Calculated properties

ordered In₀.₅Al₀.₅N in #122, for T = 600 K | r²SCAN | median phonon MFP for thermal transport: 140 nm | median speed of heat-carrying phonons: 3.9 km/s | κ-weighted median phonon relaxation time: 36 ps
Sr₃FeN₃ in #63, for T = 300 K | r²SCAN | median phonon MFP for thermal transport: 31 nm | median speed of heat-carrying phonons: 2.4 km/s | κ-weighted median phonon relaxation time: 11 ps
Ba8Te4Se3S in R-3m, at 300 K | r2SCAN+rVV10 | median phonon MFP for thermal transport: 34 nm | median speed of heat-carrying phonons: 1.6 km/s | κ-weighted median phonon relaxation time: 17 ps
K₂ZrF₆ (dipotassium hexafluorozirconate) in #15, for T = 300 K | r²SCAN | median phonon MFP for thermal transport: 3.6 nm | median speed of heat-carrying phonons: 2.4 km/s | κ-weighted median phonon relaxation time: 1.7 ps
MgZn3(CO3)4 in R-3, at 600 K | r²SCAN | median phonon MFP for thermal transport: 7.9 nm | median speed of heat-carrying phonons: 3.4 km/s | κ-weighted median phonon relaxation time: 2.0 ps
Ca₂AgF₆ in #2, for T = 300 K | r²SCAN | median phonon MFP for thermal transport: 13 nm | median speed of heat-carrying phonons: 2.7 km/s | κ-weighted median phonon relaxation time: 4.1 ps
SrNiTeO6 in P312, at 300 K | r2SCAN+U | median phonon MFP for thermal transport: 32 nm | median speed of heat-carrying phonons: 2.9 km/s | κ-weighted median phonon relaxation time: 12 ps
Ag₂ZnSnS₄ (AZTS) in #82, for T = 300 K | r²SCAN | median phonon MFP for thermal transport: 11 nm | median speed of heat-carrying phonons: 1.5 km/s | κ-weighted median phonon relaxation time: 8.2 ps
serrabrancaite (MnPO₄·H₂O), for T = 300 K | r2SCAN+U | median phonon MFP for thermal transport: 20 nm | median speed of heat-carrying phonons: 3.2 km/s
Ta₄AlC₃ MAX phase, for T = 300 K | r²SCAN | median phonon MFP for thermal transport: 110 nm | median speed of heat-carrying phonons: 1.9 km/s | κ-weighted median phonon relaxation time: 48 ps
BiCoIrO₆ in #102, for T = 600 K | r2SCAN+U | median phonon MFP for thermal transport: 27 nm | median speed of heat-carrying phonons: 2.8 km/s | κ-weighted median phonon relaxation time: 8.7 ps
Mg5CdO6 in C2/m, at 300 K | r²SCAN | median phonon MFP for thermal transport: 43 nm | median speed of heat-carrying phonons: 4.5 km/s | κ-weighted median phonon relaxation time: 8.5 ps
LiInMo₃O₈ in #156, for T = 600 K | r2SCAN+U | median phonon MFP for thermal transport: 31 nm | median speed of heat-carrying phonons: 3.7 km/s | κ-weighted median phonon relaxation time: 7.3 ps
Ga₂Te₂Se in #9, for T = 600 K | r2SCAN+rVV10 | median phonon MFP for thermal transport: 24 nm | median speed of heat-carrying phonons: 1.6 km/s | κ-weighted median phonon relaxation time: 14 ps
NiSnF₆ in #148, for T = 600 K | r2SCAN+U | median phonon MFP for thermal transport: 9.7 nm | median speed of heat-carrying phonons: 2.9 km/s | κ-weighted median phonon relaxation time: 3.3 ps
CaGaB3O7 in Cmme, at 300 K | r²SCAN | median phonon MFP for thermal transport: 24 nm | median speed of heat-carrying phonons: 4.8 km/s | κ-weighted median phonon relaxation time: 4.4 ps
monoclinic niobium(IV) telluride, for T = 300 K | r2SCAN+rVV10 | median phonon MFP for thermal transport: 35 nm | median speed of heat-carrying phonons: 1.8 km/s | κ-weighted median phonon relaxation time: 20 ps
double perovskite strontium copper tungstate, for T = 300 K | r²SCAN | median phonon MFP for thermal transport: 9.8 nm | median speed of heat-carrying phonons: 2.4 km/s | κ-weighted median phonon relaxation time: 3.7 ps
Co in Fm-3m, at 300 K | r²SCAN | median phonon MFP for thermal transport: 31 nm | median speed of heat-carrying phonons: 2.7 km/s | κ-weighted median phonon relaxation time: 8.6 ps
KZnP in P63/mmc, at 300 K | r²SCAN | median phonon MFP for thermal transport: 21 nm | median speed of heat-carrying phonons: 2.5 km/s | κ-weighted median phonon relaxation time: 8.7 ps
Li₂CdGeS₄ in #31, for T = 600 K | r²SCAN | median phonon MFP for thermal transport: 47 nm | median speed of heat-carrying phonons: 2.0 km/s | κ-weighted median phonon relaxation time: 20 ps
LaCuO₃ in #40, for T = 300 K | r²SCAN | median phonon MFP for thermal transport: 80 nm | median speed of heat-carrying phonons: 2.9 km/s | κ-weighted median phonon relaxation time: 23 ps